First-principles data

- LiTiTe2 (P-3m1): r2SCAN + SOC orbital moment per Ti atom (M ∥ a) -0.020 μ_B
- Nb3Co2Si (Fd-3m): r2SCAN + SOC orbital moment per Co atom (M ∥ a) 0.049 μ_B
- NiPd4Pt (C2/m): r2SCAN + SOC Pt orbital moment for magnetization along [203] 0.093 μ_B, orbital magnetic moment of platinum with spins along the b axis 0.134 μ_B
- Sc3Zr3FeTe2 (P-62m): r2SCAN + SOC m_orb(Zr) for M ∥ c -0.001 μ_B, orbital moment per Sc atom (M ∥ a) -0.002 μ_B, orbital moment per Zr atom (M ∥ a) -0.002 μ_B
- CrPt9Ga2 (P4/mmm): r2SCAN + SOC m_orb(Cr) for M ∥ c 0.099 μ_B
- Zr3Fe2In3 (P-62m): r2SCAN + SOC m_orb(Fe) for M ∥ c 0.046 μ_B, orbital moment per Fe atom (M ∥ a) 0.066 μ_B
- Ni3Cu (P6_3/mmc): r2SCAN + SOC m_orb(Ni) for M ∥ c 0.044 μ_B, orbital moment per Ni atom (M ∥ a) 0.044 μ_B
- Ba2YCu2CoO7 (Pmmm): r2SCAN + SOC orbital magnetic moment of copper with spins along the b axis 0.020 μ_B, orbital magnetic moment of cobalt with spins along the b axis 0.097 μ_B, m_orb(Cu) for M ∥ c 0.064 μ_B, m_orb(Co) for M ∥ c 0.093 μ_B
- YVFe2 (P4/mmm): r2SCAN + SOC m_orb(V) for M ∥ c -0.020 μ_B, orbital moment per V atom (M ∥ a) -0.028 μ_B, orbital moment per Fe atom (M ∥ a) 0.057 μ_B
- Co2HfGa (P4/mmm): r2SCAN + SOC m_orb(Co) for M ∥ c 0.029 μ_B, orbital moment per Co atom (M ∥ a) 0.029 μ_B, orbital moment per Hf atom (M ∥ a) -0.009 μ_B
- Hf2VFeAl2 (Amm2): r2SCAN + SOC orbital moment per V atom (M ∥ a) -0.047 μ_B
- CrFe7 (I4/mmm): r2SCAN + SOC orbital moment per Cr atom (M ∥ a) -0.022 μ_B
- Co4NiGa5 (P4/mmm): r2SCAN + SOC orbital moment per Ni atom (M ∥ a) 0.006 μ_B, m_orb(Ni) for M ∥ c 0.001 μ_B
- MnInCr4Se8 (F-43m): r2SCAN + SOC orbital moment per Mn atom (M ∥ a) 0.008 μ_B, orbital moment per Cr atom (M ∥ a) -0.006 μ_B
- τ-boride Nb2Co21B6: r2SCAN + SOC orbital moment per Nb atom (M ∥ a) -0.006 μ_B
- V2Cr2C3 (C2/m): r2SCAN + SOC orbital magnetic moment of chromium with spins along the b axis -0.005 μ_B